Q: What does PET-OMat-S (machine-learned potential) give for rosiaite-type NiSb2O6?
A: The unit cell volume is 107.3 Å³ and the number of atoms in the cell is 9.

Q: What does PBE+D3(BJ) give for GaInSeTe (#8)?
A: The unit cell volume is 485.9 Å³ and the number of formula units Z is 4.

Q: What does DFT (PBEsol) give for InGa2AlS6 (R3)?
A: The unit cell volume (hexagonal axes) is 559.2 Å³, the number of formula units Z is 3 and the volume per atom is 18.64 Å³.

Task: estimate the DFT (r2SCAN) result for Ga2Cr (#191).
Answer: unit cell volume (3 atoms) 46.47 Å³ and volume per atom 15.49 Å³

Q: What does DFT (PBEsol) give for Mn2Al3Cd9 (C2)?
A: The cell volume V is 528.2 Å³ and the number of formula units Z is 2.

Q: What does DFT (r2SCAN) give for Cu5Pd3 (#65)?
A: The unit cell volume is 205.8 Å³ and the number of atoms in the cell is 16.

Q: What does r2SCANh give for C15 Al2Sc?
A: The cell volume is 429.8 Å³, the number of atoms in the cell is 24 and the volume per atom is 17.91 Å³.

Task: estimate the r2SCAN+rVV10 result for BeCd3S4 (#186).
Answer: volume of the unit cell (16 atoms) 349.6 Å³

Q: What does DFT (r2SCAN) give for SnTiO4 (#119)?
A: The conventional cell volume is 152.2 Å³ and the number of atoms in the cell is 12.

Q: What does PET-OMat-S (machine-learned potential) give for Ni5Pd (P4/mmm)?
A: The unit-cell volume is 69.59 Å³ and the number of atoms in the cell is 6.

Q: What does hybrid DFT (HSE06) give for W3V2Nb3 (#71)?
A: The volume of the unit cell (16 atoms) is 253.9 Å³.

Q: What does DFT (PBEsol) give for CdAg2GeSeTe3 (#1) (remark: doubtful: a label or description may not fit the structure that was computed)?
A: The unit cell volume is 238.1 Å³ and the number of formula units Z is 1.

Q: What does DFT (r2SCAN) give for Ca2PbSrBa4Se6S2 (#1)?
A: The unit cell volume (Z = 1) is 503.6 Å³ and the volume per atom is 31.47 Å³.

Q: What does rigid-ion Morse (force field) give for SnGeO4 (#14)?
A: The unit-cell volume is 119.9 Å³ and the number of formula units Z is 2.

Task: estimate the SG4 result for Sb3Se3O (P63/m).
Answer: cell volume (14 atoms) 354.6 Å³

Task: estimate the r2SCAN+U result for MoTlF4 (#15).
Answer: conventional cell volume (Z = 4) 395.0 Å³ and volume per atom 16.46 Å³